Calculated properties

r2SCAN run on KB2F7 (C2, no. 5) finished: volume = 14 Å³/atom
HSE06 run on gold(I) sulfate (Ccce, no. 68) finished: computed least direct gap = 2.43 eV